MgZn3Se4 [P-43m] by r²SCAN → mean Bader charge (Mg) 1.64 e, mean Bader charge (Zn) 0.84 e, mean Bader charge (Se) -1.04 e
CaMg2Pt2 [I4/mmm, no. 139] by r²SCAN → mean Bader charge (Ca) 1.46 e, mean Bader charge (Mg) 1.53 e, mean Bader charge (Pt) -2.26 e
orthorhombic MoRuP by r²SCAN → mean Bader charge (Mo) 0.88 e, mean Bader charge (Ru) -0.25 e, mean Bader charge (P) -0.63 e
Gd2Pd3PtSn2 [P3m1, no. 156] by r²SCAN → mean Bader charge (Gd) 1.67 e, mean Bader charge (Pd) -0.85 e, mean Bader charge (Pt) -1.34 e, mean Bader charge (Sn) 0.28 e
C16H15ClN2O2S [P-1, no. 2] by r2SCAN+rVV10 → mean Bader charge (C) 0.16 e, mean Bader charge (H) 0.16 e, mean Bader charge (O) -1.24 e, mean Bader charge (N) -1.32 e, mean Bader charge (S) 0.34 e, mean Bader charge (Cl) -0.25 e
Ni5PdS8 [F-43m, no. 216] by r²SCAN → mean Bader charge (Ni) 0.70 e, mean Bader charge (Pd) 0.32 e, mean Bader charge (S) -0.48 e
IrCu3 [R-3m, no. 166] by r²SCAN → mean Bader charge (Ir) -0.29 e, mean Bader charge (Cu) 0.10 e
Bi2PdO4 [I4cm, no. 108] by r²SCAN → mean Bader charge (Bi) 1.78 e, mean Bader charge (Pd) 0.92 e, mean Bader charge (O) -1.12 e
Cu3PuSe3 [R-3, no. 148] by r²SCAN → mean Bader charge (Cu) 0.38 e, mean Bader charge (Pu) 1.61 e, mean Bader charge (Se) -0.92 e
Mg4In4Sn5 [I4/m, no. 87] by r²SCAN → mean Bader charge (Mg) 1.43 e, mean Bader charge (In) -0.39 e, mean Bader charge (Sn) -0.83 e
MgPdAgGe [F-43m] by r²SCAN → mean Bader charge (Mg) 1.61 e, mean Bader charge (Pd) -0.95 e, mean Bader charge (Ag) -0.47 e, mean Bader charge (Ge) -0.19 e
Ca2RuZnN [P4/mmm, no. 123] by r²SCAN → mean Bader charge (Ca) 1.36 e, mean Bader charge (Ru) -0.36 e, mean Bader charge (Zn) -0.89 e, mean Bader charge (N) -1.46 e
Y2SnS4 [C2/m, no. 12] by r2SCAN+rVV10 → mean Bader charge (Y) 2.02 e, mean Bader charge (Sn) 1.14 e, mean Bader charge (S) -1.30 e
K3CuF6 [P-1, no. 2] by r²SCAN → mean Bader charge (K) 0.90 e, mean Bader charge (Cu) 1.75 e, mean Bader charge (F) -0.74 e
ScMgInSn [Pmmm, no. 47] by r²SCAN → mean Bader charge (Sc) 1.33 e, mean Bader charge (Mg) 1.44 e, mean Bader charge (In) -1.21 e, mean Bader charge (Sn) -1.56 e
HfTi2Ir3 [P4/mmm] by r²SCAN → mean Bader charge (Hf) 1.62 e, mean Bader charge (Ti) 1.57 e, mean Bader charge (Ir) -1.58 e
Ni6RhZn [P4/mmm] by r²SCAN → mean Bader charge (Ni) 0.00 e, mean Bader charge (Rh) -0.29 e, mean Bader charge (Zn) 0.29 e
Sr4LaMg5 [P4/mmm, no. 123] by r²SCAN → mean Bader charge (Sr) 1.13 e, mean Bader charge (La) 0.65 e, mean Bader charge (Mg) -1.03 e
NaTlBeI4 [P21/m] by r2SCAN+rVV10 → mean Bader charge (Na) 0.88 e, mean Bader charge (Tl) 0.65 e, mean Bader charge (Be) 1.62 e, mean Bader charge (I) -0.79 e
Ca2CeH8 [Immm] by r²SCAN → mean Bader charge (Ca) 1.49 e, mean Bader charge (Ce) 1.85 e, mean Bader charge (H) -0.60 e
K3TlMn2Br9 [P-3m1, no. 164] by r2SCAN+U+rVV10 → mean Bader charge (K) 0.90 e, mean Bader charge (Tl) 0.87 e, mean Bader charge (Mn) 1.36 e, mean Bader charge (Br) -0.70 e
YTiRu2 [P4/mmm, no. 123] by r²SCAN → mean Bader charge (Y) 1.47 e, mean Bader charge (Ti) 1.43 e, mean Bader charge (Ru) -1.45 e
K5PaS5 [C2/m, no. 12] by r2SCAN+rVV10 → mean Bader charge (K) 0.80 e, mean Bader charge (Pa) 2.37 e, mean Bader charge (S) -1.27 e
BaPtO2 [Cmcm, no. 63] by r²SCAN → mean Bader charge (Ba) 1.58 e, mean Bader charge (Pt) 0.63 e, mean Bader charge (O) -1.10 e
Sc5TiRu6 [Immm, no. 71] by r²SCAN → mean Bader charge (Sc) 1.48 e, mean Bader charge (Ti) 1.39 e, mean Bader charge (Ru) -1.46 e
Ta2VSi6 [C222, no. 21] by r²SCAN → mean Bader charge (Ta) 0.92 e, mean Bader charge (V) 0.94 e, mean Bader charge (Si) -0.46 e
Ba6Ru3O14 [P3, no. 143] by r²SCAN → mean Bader charge (Ba) 1.59 e, mean Bader charge (Ru) 1.95 e, mean Bader charge (O) -1.10 e
MgRh2Se4 [Fd-3m, no. 227] by r²SCAN → mean Bader charge (Mg) 1.63 e, mean Bader charge (Rh) 0.40 e, mean Bader charge (Se) -0.61 e
MgGa4 [I4/mmm, no. 139] by r²SCAN → mean Bader charge (Mg) 1.44 e, mean Bader charge (Ga) -0.36 e
CsSi(P2O7)F [P21] by r²SCAN → mean Bader charge (Cs) 0.93 e, mean Bader charge (Si) 3.39 e, mean Bader charge (P) 3.90 e, mean Bader charge (O) -1.61 e, mean Bader charge (F) -0.88 e
W2O5 [Cmmm] by r2SCAN+U → mean Bader charge (W) 2.90 e, mean Bader charge (O) -1.16 e
Tl2HgSn3Cl8 [R3m] by r2SCAN+rVV10 → mean Bader charge (Tl) 0.74 e, mean Bader charge (Hg) 0.02 e, mean Bader charge (Sn) 1.32 e, mean Bader charge (Cl) -0.68 e